According to spin-polarised G₀W₀@HSE06 (with PBE+U's spin-orbit coupling added), FeO in I-4m2 (start: HSE06) has a SOC-corrected G₀W₀ bandgap (HSE06 starting point) of 1.67 eV, a CBM spin splitting (G0W0+SOC, HSE06 starting point) of 0.00 eV and an E(lowest empty d) − E_CBM (G₀W₀/HSE06 + SOC) of 1.99 eV.